First-principles data

Q: What does r2SCAN+rVV10 give for TiTaAlOx glass (Ti:Ta:Al = 53:30:17) (remark: a learned potential made the glass)?
A: The density is 5.25 g/cm³.

Task: estimate the HSE result for ordered LiMgAl0.5Ga0.5O3 (C2, #5).
Answer: density 4.133 g/cm³, mean distance to the nearest neighbour 1.969 Å, lattice constant a 4.951 Å, lattice constant b 8.836 Å, lattice constant c 4.950 Å and β of the conventional cell 108.7 °

Q: What does r2SCAN+rVV10 give for SiMgOx glass (Si:Mg = 69:31) (remark: a learned potential made the glass)?
A: The density is 2.52 g/cm³.

Task: estimate the r²SCAN result for V5Te4 (C2/m, #12) (no spin).
Answer: density 6.78 g/cm³, cohesive energy 4.00 eV/atom and states at Fermi level 0.964 per eV per atom

Q: What does r²SCAN give for CuRh2Zr (I4/mmm, #139)?
A: The density is 9.939 g/cm³, the mean distance to the nearest neighbour is 2.695 Å, the lattice constant a is 4.401 Å, the lattice constant c is 6.222 Å and the mean distance from the Rh site to its 12 nearest neighbours is 2.833 Å.

Task: estimate the r2SCAN+rVV10 result for amorphous Sb36Se64 (remark: a learned potential made the glass).
Answer: density 5.14 g/cm³

In the lab, Sb2O5 (C2/c) shows a density of 6.7 g/cm³ and a cohesive energy of 4.2 eV per atom.
Q: What does r2SCAN+rVV10 give for Sb2O5 (C2/c)?
A: The density is 6.73 g/cm³ and the cohesive energy is 4.33 eV/atom.

Task: estimate the r2SCAN+rVV10 result for BiSb3I2 (C2/m, #12).
Answer: density 6.27 g/cm³, energy above competing phases 43 meV/atom, cohesive energy 2.49 eV/atom and states at Fermi level 0.03 per eV per atom